Q: What does r²SCAN give for NaCl (#194)?
A: The unit cell volume is 88.48 Å³, the number of formula units Z is 2 and the volume per atom is 22.12 Å³.

Q: What does HSE06 give for Al3P3N8 (#212)?
A: The unit cell volume (Z = 4) is 473.8 Å³ and the volume per atom is 8.460 Å³.

Task: estimate the MACE-MPA-0 (machine-learned potential) result for Cs2HOCl (#11).
Answer: unit cell volume 298.8 Å³, number of atoms in the cell 10 and volume per atom 29.88 Å³

Task: estimate the PBE+D3(BJ) result for Sb2Se2Te (#8).
Answer: unit cell volume 279.2 Å³, number of atoms in the cell 10 and volume per atom 27.92 Å³

Task: estimate the PBEsol result for LiMg6Ga3 (#186).
Answer: unit cell volume 401.2 Å³ and number of formula units Z 2

Task: estimate the r²SCAN result for LiAgF4 (#15).
Answer: unit cell volume 287.0 Å³, number of atoms in the cell 24 and volume per atom 11.96 Å³

Task: estimate the r²SCAN result for La2O3 (#148).
Answer: unit cell volume (hexagonal axes) 566.5 Å³ and number of formula units Z 6

Task: estimate the r2SCAN+D3(BJ)-ATM result for FrRb3I4 (#65).
Answer: unit cell volume (16 atoms) 837.8 Å³

Q: What does MACE-MPA-0 (machine-learned potential) give for spinel ZnGa2O4 (Fd-3m)?
A: The unit cell volume is 605.6 Å³, the number of atoms in the cell is 56 and the volume per atom is 10.81 Å³.

Q: What does r²SCAN give for LuYO2S (#156)?
A: The unit cell volume (Z = 1) is 79.45 Å³ and the volume per atom is 15.89 Å³.

Q: What does r²SCAN give for BaSrCrRuO6 (#216)?
A: The unit cell volume is 486.0 Å³, the number of atoms in the cell is 40 and the volume per atom is 12.15 Å³.

Q: What does r2SCAN+SOC give for Mg6Rh2Pd (#164)?
A: The unit cell volume (Z = 1) is 150.4 Å³.